DFT results

Calculations on a gallium–strontium defect pair (Ga<sub>Hf</sub>–Sr<sub>Hf</sub>) in ZrHfO<sub>4</sub> (space group Pc) (ordered arrangement of the alloy atoms) with r²SCAN yield a metastable E(−3/−2) - E<sub>VBM</sub> of 0.83 eV. With HSE06, we obtain for a silicon–vacancy defect pair (Si<sub>Hf</sub>–V<sub>O</sub>) in baddeleyite-type HfO<sub>2</sub> a metastable E(+1/+2) - E<sub>VBM</sub> of 4.27 eV, a metastable E<sub>CBM</sub> - E(+1/+2) of 1.42 eV, a metastable E(0/+1) - E<sub>VBM</sub> of 3.75 eV, a metastable E<sub>CBM</sub> - E(0/+1) of 1.94 eV, a metastable E(−3/−2) - E<sub>VBM</sub> of 5.37 eV and a metastable E<sub>CBM</sub> - E(−3/−2) of 0.32 eV.